Computed values

## rocksalt LuTe
r2SCAN+rVV10, from the optical spectrum results
plasma energy of the free electrons: 6.21 eV

## InGeTe3 (#162)
DFT (r2SCAN) results
remark: without LO-TO splitting
highest zone-center phonon: 282 cm-1

## Eu2CdZn (#123)
DFT (r2SCAN) results
calculated band gap: 0.0 eV

## Mg3Lu4Al (#123)
AM05 results
density of states within about 0.2 eV of the Fermi level: 0.823 states/eV per atom

## AgMnH2Cl8 (C2/m)
r2SCAN+U+rVV10 results
energy above hull: 32 meV/atom
density: 2.87 g/cm³

## NaAgPtF6 (#163)
r2SCAN shifted to the HSE06 gap results
refractive index at 589 nm (across c): 1.78
refractive index at 589 nm (along c): 1.77

## Ba2MgSO6 (#225), (1 1 0) slab, 11.0 Å thick
DFT (r2SCAN) results
surface electron affinity: 3.4 eV

## CaSnO3 (R-3)
DFT (PBEsol) results
formation energy: -2.4 eV/atom

## SrCa2Ga2Si2 (Immm)
DFT (r2SCAN) results
field gradient Vzz (Si): 1.37 ×10²¹ V/m²
field gradient's asymmetry (Si): 0.48

## La2Cu3Zn (#69)
DFT (r2SCAN) results
plasma frequency: 4.54 eV
rms Fermi velocity: 5.36 ×10⁵ m/s
resistivity times mean free path: 13.6 ×10⁻¹⁶ Ω m²
lowest plasma frequency: 3.97 eV
highest plasma frequency: 4.82 eV
resistivity times mean free path along best axis: 12.3 ×10⁻¹⁶ Ω m²

## Ta2NbRh (Fm-3m)
revTPSS results
magnetic moment: 0.0 μB/atom

## PdAu3 (#139)
DFT (r2SCAN) results
remark: metallic, and in good metals electrons carry most of the heat
electronic thermal conductivity by Wiedemann Franz at 300 K: 290 W/(m K)
bulk over shear modulus: 5.62
longitudinal sound speed: 3.40 km/s
transverse sound speed: 1.29 km/s
mean sound speed: 1.46 km/s
Debye temperature: 170 K
minimum lattice thermal conductivity: 0.51 W/(m K)

## Tl(BF4)F (P-1)
hybrid DFT (HSE06) results
calculated least direct gap: 4.09 eV
calculated band gap with spin-orbit coupling: 4.02 eV
calculated least direct gap with spin-orbit coupling: 4.10 eV

## CaCoTeO6 (C2)
r2SCAN+U shifted to the HSE06 gap results
onset of direct absorption at 1 per μm: 2.93 eV
calculated onset above band gap: 0.06 eV
onset of direct absorption at 10 per μm: 3.42 eV
direct absorption at 589 nm: 0.00 per μm
efficiency of an ideal solar cell 0.5 μm thick by direct absorption: 5.5 %

## amorphous O0.6In0.4, point defect O_i, average over sites
hybrid DFT (HSE06) results
remark: this method missed its lab check; a learned potential made the glass; only 3 of 6 sites gave a value
vertical level above valence band (charge -1 to 0): 0.00 eV
vertical level below conduction band (charge -1 to 0): 2.16 eV

## BaSr4Ca5 (#123)
DFT (r2SCAN) results
mean Bader basin volume (Ba): 45.6 Å³
mean Bader basin volume (Sr): 34.2 Å³
mean Bader basin volume (Ca): 64.5 Å³

## CeCu2Zn3 (P6/mmm)
DFT (r2SCAN) results
states at the Fermi level per eV per atom of its element (Ce 5d): 1.06
states at the Fermi level per eV per atom of its element (Ce 4f): 1.37
states at the Fermi level per eV per atom of its element (Cu 3d): 0.092
states at the Fermi level per eV per atom of its element (Zn 3d): 0.010

## Sr2BiSbS5 (#36)
r2SCAN+rVV10 results
energy above hull: 102 meV/atom
cohesive energy: 3.98 eV/atom
density: 4.77 g/cm³
formation energy with spin-orbit coupling: -1.202 eV/atom

## Li2Ni3SbO8 (#148)
r2SCAN+U results
hole mass (in the ab plane): 2.0 m_e
hole mass (along c): 2.4 m_e

## Ti3Rh2Pt (#123)
DFT (r2SCAN) results
resistivity times mean free path along worst axis: 10.6 ×10⁻¹⁶ Ω m²

## TiWSi2C4 (P3m1)
DFT (PBEsol) results
density of states within about 0.2 eV of the Fermi level: 0.382 states/eV per atom
shear modulus (Hill average): 74.13 GPa
Young's modulus (Hill average): 198.9 GPa
elastic constant C11: 347.2 GPa
elastic constant C12: 122.1 GPa
elastic constant C13: 140.9 GPa

## Rh5NiAl6 (#65)
r2SCAN+rVV10 results
density of states within about 0.4 eV of the Fermi level: 0.377 states/eV per atom

## Bi(NO3)(SeO3) (#15)
r2SCAN+rVV10 results
hole density of states mass: 4.3 m_e
effective density of valence states at 300 K: 2.2e+20 per cm³
distance to the next valence band: 0.00 eV

## Sr2AlRhO6 (Fm-3m)
DFT (r2SCAN) results
unscreened plasma energy of free electrons: 2.13 eV
lowest plasmon: 1.35 eV
width of clear window above plasmon: 0.16 eV
sunlight absorbed by an opaque piece: 72 %
daylight through a 10 nm film: 81 %
mean interband ε2 from 800 to 2500 nm: 7.6

## Ca2PtAu (#38), (0 1 0) slab, 5.8 Å thick
MVS results
remark: doubtful
work function: 2.9 eV

## wurtzite CdSe, shear strain of +3.38% between the [1-100] and [0001] directions
mBEEF results
energy relative to the unstrained cell: 1.550 meV/atom
shear stress: 0.495 GPa

## Ga4AlSb5 (#160), temperature: 300 K
r2SCAN+rVV10 results
lattice thermal conductivity (a): 34 W/(m K)
lattice thermal conductivity (b): 34 W/(m K)
lattice thermal conductivity (c): 26 W/(m K)

## Ge2Si (I41/amd)
hybrid DFT (HSE06) results
calculated band gap: 1.1 eV

## ErAs (100) (Fm-3m) on top of Gd2BiO2 (001) (I4/mmm)
r2SCAN+rVV10 results
work of separation: 1.50 J/m²
shortest distance across: 2.90 Å
contact potential: 0.0932 eV

## double perovskite Ba2DySbO6, point defect V_O
hybrid DFT (HSE06) results
remark: further charges may be stable; 4f levels left out
transition level above valence band (+2/+1): 2.62 eV
transition level below conduction band (+2/+1): 3.02 eV
transition level above valence band (+1/0): 2.63 eV
transition level below conduction band (+1/0): 3.01 eV

## Li3AmBr6 (C2)
r2SCAN+rVV10 results
energy above hull: 27 meV/atom
cohesive energy: 3.39 eV/atom
density: 4.70 g/cm³
formation energy with spin-orbit coupling: -1.761 eV/atom

## RbLiUSe3 (P21/m)
r2SCAN+rVV10 results
magnetic moment: 0.3 μB/atom